Computed values

We ran HSE06+D3 on AuPS2 (space group Pm) and found that its shortest distance from P to its first shell of neighbours is 1.993 Å and its longest distance from P to its first shell of neighbours is 2.275 Å.